| Crystal | Space group | Case | Functional | Remark | Result |
|---|---|---|---|---|---|
| LaZnPO | P4/nmm | self-localized electron | r2SCAN | no self-trapped carrier was found | trapping energy 0.00 eV |
| Cs$_2$Ba$_3$Cu$_2$Sb$_2$S$_{10}$ | C2/m | self-localized electron | r²SCAN+rVV10 | - | trapping energy 0.77 eV; level below conduction band 1.61 eV; distortion energy 0.84 eV |
| Mg$_2$HgZnSe$_4$ | I$\bar{4}$2m | hole trapped by its own lattice distortion | r²SCAN+rVV10 | no self-trapped carrier was found | trapping energy 0.00 eV |
| KAgHfTe$_2$Se | P2$_1$/m | self-localized electron | r²SCAN+rVV10 | no self-trapped carrier was found | trapping energy 0.00 eV |